Simulation summary

Crystal & Space group & System & Functional & Result \\
\hline
Mn$_3$Ag$_2$O$_8$ & #12 & - & r2SCAN+U & elastic constant (C46) -17.0 GPa \\
BaSc2Te4 & Pnma & N on Te's site, site 4c at 0.09 0.25 0.57 & r2SCAN+rVV10 with HSE06 band edges & transition level above valence band (0/-1) 0.02 eV; transition level below conduction band (0/-1) 1.02 eV \\
ZnHg$_2$S$_3$ & #36 & N replacing S, Wyckoff site 4a, x = 0, y = 0.36, z = 0.85 & r2SCAN with HSE06 band edges & unpaired electrons (charge +2) 1; unpaired electrons (charge +1) 0.00; unpaired electrons (charge -1) 0.00 \\
Al$_6$InCu$_6$ & #71 & - & r2SCAN meta-GGA & resistivity times mean free path along worst axis 10.8 ×10⁻¹⁶ Ω m² \\